Within r2SCAN+D3(BJ), SiP (space group P-3m1, #164) is found to have a unit cell volume (Z = 2) of 81.65 Å³.
Within r2SCAN meta-GGA, RbGaHf2O6 (space group P4/mmm) is found to have a unit cell volume (10 atoms) of 144.1 Å³.
Within DFT (PBEsol), FeCo4Cu3 (space group Pmmm) is found to have a unit cell volume (Z = 1) of 86.82 Å³.
Zr5Pb3As (space group P63/mcm, #193) was studied in r2SCAN meta-GGA, where its unit cell volume (18 atoms) equals 400.5 Å³.
Within r2SCAN+rVV10, Ti8NiCd3 (space group P4/mmm, #123) is found to have a unit cell volume of 205.3 Å³, a number of atoms in the cell of 12 and a volume per atom of 17.11 Å³.
Ti2FeP (space group P21/m) was studied in r2SCAN meta-GGA, where its unit cell volume equals 113.1 Å³ and its number of atoms in the cell equals 8.
Within DFT-LDA, CdHgTe2 (space group R3m, #160) is found to have a unit cell volume (hexagonal axes) of 801.1 Å³ and a number of formula units Z of 6.
SrNi3O6 (space group C2/m) was studied in r2SCAN+U, where its unit cell volume equals 244.0 Å³ and its number of atoms in the cell equals 20.
Ti4WC4 (space group I4/m, #87) was studied in HSE06 hybrid DFT, where its unit cell volume (18 atoms) equals 197.6 Å³.
Within DFT (PBEsol), BaPbTi2O6 (space group Amm2) is found to have a unit cell volume of 250.1 Å³ and a number of atoms in the cell of 20.
Within r2SCAN meta-GGA, Zn4S3Te (space group P3m1, #156) is found to have a unit cell volume of 173.3 Å³ and a number of formula units Z of 1.
ZrTa3Nb4N8 (space group P3m1, #156) was studied in PET-OMAD-S (machine-learned potential), where its unit cell volume equals 169.4 Å³ and its number of atoms in the cell equals 16.